{"compound": "YH2(110) (Fm-3m) grown on Sb2S3(101) (Pnma)", "method": "r2SCAN+rVV10", "remark": "this method failed a lab check: work of separation", "work of separation [J/m²]": 1.92}
{"compound": "FeAs2(010) (Pnnm) grown on In2Si2O7(110) (C2/m)", "method": "r2SCAN+rVV10", "work of separation [J/m²]": 0.681, "shortest distance across [Å]": 1.85, "interface dipole [eV]": -0.162}
{"compound": "KSmS2(10-14) (R-3m) grown on CaHBr(001) (P4/nmm)", "method": "r2SCAN+rVV10", "work of separation [J/m²]": 0.242, "shortest distance across [Å]": 3.34, "interface dipole [eV]": 0.00446}
{"compound": "Au(111) coating on anti-rutile-type Ti2N(111)", "method": "r2SCAN+rVV10", "remark": "this method failed its lab check", "work of separation [J/m²]": 2.61, "contact angle [degrees]": 0}
{"compound": "MoO2(001) (P42/mnm) grown on ZnAl2Se4(100) (I-4)", "method": "r2SCAN+rVV10", "remark": "this method failed a lab check: work of separation", "work of separation [J/m²]": 0.289}
{"compound": "P4132 Nb3Al2C(100) on P-6m2 WC(10-10)", "method": "r2SCAN+rVV10", "work of separation [J/m²]": 3.96, "shortest distance across [Å]": 1.51, "contact potential [eV]": -1.40}
{"compound": "Pc Ag2ZnSiS4(010) on R-3 YI3(0001)", "method": "r2SCAN+rVV10", "work of separation [J/m²]": 0.213, "shortest distance across [Å]": 3.67, "interface dipole [eV]": 0.188}
{"compound": "P4/nmm CaHBr(001) on Pnma YScO3(001)", "method": "r2SCAN+rVV10", "work of separation [J/m²]": 0.430, "shortest distance across [Å]": 2.40, "interface dipole [eV]": 0.0459}
{"compound": "Cr(110) coating on TiAl-ended antiperovskite-type Ti3AlC(111)", "method": "r2SCAN+rVV10", "work of separation [J/m²]": 4.44, "work of adhesion (at most twice the metal's surface energy) [J/m²]": 4.44, "contact angle [degrees]": 65.4, "spacing [Å]": 2.24}
{"compound": "Ni(111) (Fm-3m) grown on Sb(0001) (R-3m)", "method": "r2SCAN+rVV10", "work of separation [J/m²]": 1.84, "shortest distance across [Å]": 2.56, "contact potential [eV]": 0.628}
{"compound": "TiW(100) (Fd-3m) [bcc (100)] grown on CdCl2(0001) (R-3m), lattice match 2", "method": "r2SCAN+rVV10", "remark": "this method failed a lab check: work of separation", "work of separation [J/m²]": 1.09}
{"compound": "Aem2 Bi2TeO5(100) on R3m MoS2(0001)", "method": "r2SCAN+rVV10", "work of separation [J/m²]": 0.36, "shortest distance across [Å]": 3.21, "interface dipole [eV]": -0.11}
{"compound": "Sr(111) coating on rock salt-type TaC(110)", "method": "r2SCAN+rVV10", "work of separation [J/m²]": 2.80, "work of adhesion (at most twice the metal's surface energy) [J/m²]": 0.86, "contact angle [degrees]": 0, "spacing [Å]": 2.09}
{"compound": "YbHg(100) (Pm-3m) grown on Tc(10-11) (P63/mmc)", "method": "r2SCAN+rVV10", "work of separation [J/m²]": 2.93, "shortest distance across [Å]": 2.84, "contact potential [eV]": -1.64}
{"compound": "Co(0001) coating on rock salt-type LiF(110)", "method": "r2SCAN+rVV10", "remark": "this method failed a lab check: a work of adhesion's change between two substrates", "work of separation [J/m²]": 0.55, "work of adhesion (at most twice the metal's surface energy) [J/m²]": 0.55, "contact angle [degrees]": 142}
{"compound": "Co3O4(100) (Fd-3m) grown on Al2O3(100) (C2/m)", "method": "r2SCAN+rVV10", "work of separation [J/m²]": 1.31, "shortest distance across [Å]": 1.88, "interface dipole [eV]": 0.419}